DFT results

r2SCAN meta-GGA gives IrPd$_{2}$In$_{4}$ (I4/mmm, no. 139) an occupation n_5p per In atom of 2.0 and a centre of gravity of the occupied In 5p states with respect to the Fermi energy of -3.96 eV.
r2SCAN meta-GGA gives InGa$_{3}$Bi (C2/m, no. 12) an occupation n_5s per In atom of 1.4, a centre of gravity of the occupied In 5s states with respect to the Fermi energy of -4.53 eV, an occupation n_5p per In atom of 1.5, an occupation n_4s per Ga atom of 1.2, a centre of gravity of the occupied Ga 4s states with respect to the Fermi energy of -5.80 eV and an occupation n_4p per Ga atom of 1.9.
r2SCAN meta-GGA predicts that NdNiIn (P$\bar{6}$2m, no. 189) has an occupation n_5p per In atom of 2.2 and a centre of gravity of the occupied In 5p states with respect to the Fermi energy of -2.27 eV.
r2SCAN meta-GGA gives Au8In2Sn (Immm) an occupation n_5s per Sn atom of 1.7, a centre of gravity of the occupied Sn 5s states with respect to the Fermi energy of -7.46 eV, an occupation n_5p per Sn atom of 2.9 and a centre of gravity of the occupied Sn 5p states with respect to the Fermi energy of -4.11 eV.
r2SCAN meta-GGA predicts that CaN (C2/m, no. 12) has an occupation n_2p per N atom of 4.3 and a DOS-weighted average of E − E$_{VBM}$ over occupied N 2p states of -2.57 eV.
r²SCAN+rVV10 predicts that Mg3Sb2 (R-3c) has an occupation n_5s per Sb atom of 1.8, a DOS-weighted average of E − E$_{VBM}$ over occupied Sb 5s states of -9.23 eV, an occupation n_5p per Sb atom of 4.9 and a DOS-weighted average of E − E$_{VBM}$ over occupied Sb 5p states of -2.27 eV.
r²SCAN+rVV10 predicts that TlPbO$_{2}$Br (P2$_{1}$/m, no. 11) has an occupation n_6s per Tl atom of 0.9, a DOS-weighted average of E − E$_{VBM}$ over occupied Tl 6s states of -5.76 eV, an occupation n_6p per Tl atom of 0.8, a DOS-weighted average of E − E$_{VBM}$ over occupied Tl 6p states of -3.21 eV, an occupation n_6s per Pb atom of 1.8 and a DOS-weighted average of E − E$_{VBM}$ over occupied Pb 6s states of -5.61 eV.
r2SCAN meta-GGA predicts that Tl$_{2}$ThTeO$_{6}$ (Fm$\bar{3}$m, no. 225) has an occupation n_5f per Th atom of 0.7, a DOS-weighted average of E − E$_{VBM}$ over occupied Th 5f states of -2.77 eV, an occupation n_5s per Te atom of 0.7, a DOS-weighted average of E − E$_{VBM}$ over occupied Te 5s states of -9.76 eV, an occupation n_5p per Te atom of 1.2 and a DOS-weighted average of E − E$_{VBM}$ over occupied Te 5p states of -5.81 eV.
r2SCAN meta-GGA gives Mn$_{6}$RuIr (P4/m, no. 83) an occupation n_3d per Mn atom of 5.6, a centre of gravity of the occupied Mn 3d states with respect to the Fermi energy of -3.29 eV, an occupation n_4d per Ru atom of 7.7, a centre of gravity of the occupied Ru 4d states with respect to the Fermi energy of -2.38 eV, an occupation n_5d per Ir atom of 8.2 and a centre of gravity of the occupied Ir 5d states with respect to the Fermi energy of -3.21 eV.
r2SCAN meta-GGA gives Ca5Ga2N4 (Cmce) an occupation n_4s per Ga atom of 1.1, a centre of gravity of the occupied Ga 4s states with respect to the Fermi energy of -6.77 eV, an occupation n_4p per Ga atom of 1.7, a centre of gravity of the occupied Ga 4p states with respect to the Fermi energy of -2.90 eV, an occupation n_2p per N atom of 4.7 and a centre of gravity of the occupied N 2p states with respect to the Fermi energy of -2.45 eV.
r²SCAN+U gives CaCuF4 (Pnc2) an occupation n_3d per Cu atom of 9.1, a DOS-weighted average of E − E$_{VBM}$ over occupied Cu 3d states of -3.14 eV, an occupation n_2p per F atom of 5.8 and a DOS-weighted average of E − E$_{VBM}$ over occupied F 2p states of -3.01 eV.
r²SCAN+rVV10 gives Ba$_{2}$LaS$_{3}$ (P$\bar{3}$m1, no. 164) an occupation n_5p per Ba atom of 6.0, a centre of gravity of the occupied Ba 5p states with respect to the Fermi energy of -14.10 eV, an occupation n_5d per La atom of 2.0, an occupation n_4f per La atom of 0.2, a centre of gravity of the occupied La 4f states with respect to the Fermi energy of -3.31 eV and an occupation n_3p per S atom of 5.1.